Computed values

Within PBEsol, Co3Ga2B2 (Cmmm, no. 65) (on the lattice of Co3Al2B2) is found to have a theoretical energy gap of 0.00 eV.

Within r2SCAN+rVV10, CdZn3Se4 (Amm2, no. 38) is found to have a bulk modulus B_0 of 63 GPa.

Within HSE06, Ge_Si in SiO2 (Pnnm, no. 58) (1 in 16) is found to have a theoretical maximum bandgap in the neighbourhood of the Fermi energy of 7.201 eV and a theoretical electronic gap between occupied and empty levels of 7.201 eV. Experiment gives undoped SiO2 (α-quartz, P3121) a band gap of 8.9 eV.

Pb4TeSe3 (Cmmm, no. 65) was studied in r2SCAN+rVV10, where its conduction-band effective mass along b equals 0.15 m0, its electron effective mass along the a axis equals 0.17 m0 and its m_e* along c equals 0.18 m0.